DFT results

Within HSE06, orthorhombic Zr₂GeN₄ [Pmma, no. 51] is found to have a net moment of 0.00 μB per formula unit. rhombohedral BeOHF [R3, no. 146] was studied in r²SCAN+rVV10, where its net moment equals 0.00 μB/formula unit. cubic Mn₅Cu₃O₁₂ [Im3̄, no. 204] was studied in r²SCAN+U, where its net moment equals 14.0 μB per formula unit. Within PBEsol, HfTi4N [C2/c] is found to have a net magnetic moment of 0.00 μB/formula unit. güggenite (MgCu₂O₃) was studied in r2SCAN, where its net magnetic moment equals 0.00 μB/formula unit. Within optB86b-vdW, tetragonal Mo₃Ta₂ [I4/mmm, no. 139] is found to have a magnetic moment per formula unit of 0.00 μB. LiSr2Pt4Si3 [P-4m2] was studied in r2SCAN, where its magnetic moment equals 0.00 μB per formula unit. Within r²SCAN+rVV10, Cs2AgAu [Fm-3m] is found to have a total magnetic moment of 0.00 μB/formula unit. Within HSE06, tetragonal VGaNaO₄ [I4̄, no. 82] (remark: another spin order may be lower) is found to have a net moment of 1.00 μB per formula unit. Within r2SCAN, B19 TiPd [Pmma] (remark: in its own antiferromagnetic order) is found to have a net moment of 0.00 μB/formula unit. orthorhombic ZrLa₂CaO₆ [Ibca, no. 73] was studied in r2SCAN, where its magnetic moment equals 0.00 μB/formula unit. Within r²SCAN+D4, tetragonal Pt₄SeS₃ [P4̄m2, no. 115] is found to have a total spin moment per formula unit of 0.00 μB. GeO [P212121] was studied in r2SCAN, where its net moment equals 0.00 μB per formula unit. Within vdW-DF-cx, CrSb2 [Pnnm] (remark: in its own antiferromagnetic order) is found to have a magnetic moment per formula unit of 0.00 μB. orthorhombic Nb₂SrBaO₇ [Cmc2₁, no. 36] was studied in r2SCAN, where its total spin moment per formula unit equals 0.00 μB. trigonal W₆Sc₃MgN₁₂ [P312, no. 149] was studied in r2SCAN, where its magnetic moment equals 0.00 μB/formula unit. monoclinic Cu₅LuS₄ [P2/m, no. 10] was studied in HSE06, where its net magnetic moment equals 0.00 μB/formula unit. BaZnO2 [P3121] was studied in r2SCAN, where its total magnetic moment per formula unit equals 0.00 μB. Within r2SCAN, RbCaFe4P4 [P4/mmm] is found to have a net magnetic moment per formula unit of 0.00 μB. Sc2VO4(PO4) [I-4m2] was studied in r2SCAN, where its net moment equals 0.00 μB/formula unit. LiFeZrSnO6 [R3] was studied in PBEsol+SOC (remark: not the ground state), where its total magnetic moment equals 5.00 μB per formula unit. Within r²SCAN+rVV10, Al2O3 [Cc] is found to have a total magnetic moment of 0.00 μB per formula unit. orthorhombic Ni₃Pd [Pmmm, no. 47] was studied in r2SCAN (remark: another spin order may be lower), where its magnetic moment equals 2.71 μB/formula unit. orthorhombic FeBaF₄ [Cmc2₁, no. 36] was studied in PBEsol (remark: in its own antiferromagnetic order), where its net magnetic moment equals 0.00 μB/formula unit. Within PBE+D2, monoclinic FeCd₂AgO₄ [P2/m, no. 10] (remark: another spin order may be lower) is found to have a magnetic moment of 4.30 μB/formula unit. monoclinic CrCoTe₂ [P2₁/c, no. 14] was studied in r²SCAN+rVV10, where its total magnetic moment per formula unit equals 0.00 μB. Fe2GaP [P21] was studied in PBE (remark: another spin order may be lower), where its total spin moment equals 1.90 μB per formula unit. Within HSE06, monoclinic CrBiBr₆ [C2, no. 5] is found to have a magnetic moment per formula unit of 3.00 μB. Within r2SCAN, cubic Ne₆₃Tl [Fm3̄m, no. 225] (remark: the magnetic order is undecided) is found to have a net magnetic moment per formula unit of 1.00 μB. Within r2SCAN, tetragonal GaCo₅Y₂B₂ [P4/mbm, no. 127] is found to have a total magnetic moment per formula unit of 0.13 μB. Within r2SCAN, Rb2MgMnF6 [P4/mmm] (remark: not the ground state) is found to have a magnetic moment of 5.0 μB/formula unit. orthorhombic Cu₆Pd₆La [Immm, no. 71] was studied in r2SCAN, where its magnetic moment equals 0.00 μB/formula unit.